DFT results

| formula | symmetry | theory | remark | total spin moment per formula unit [μB] |
|---|---|---|---|---|
| Fe2PtNi9 | P4/mmm, No. 123 | PBEsol | another spin order may be lower | 11.16 |